At the PBEsol level, Si: silicon with 2 Si added, structure 945002 shows a relative energy (starting structure = 0) of -0.25 eV. At the r2SCAN level, HfO2: polar orthorhombic HfO2 with 1 N, 1 Zr and 3 H added, and 1 Hf and 1 O removed, in charge state +2, structure cea280 shows a relative energy (starting structure = 0) of -0.33 eV. At the PBEsol level, SiO2: α-quartz with 1 B and 2 N added, and 1 O and 1 Si removed, structure c74516 shows a relative energy (starting structure = 0) of -1.68 eV. According to PBEsol, SiC: 4H-SiC with 3 C and 1 H added, and 1 Si removed, in charge state +1, structure 8e99a0 has a relative energy (starting structure = 0) of -10.14 eV.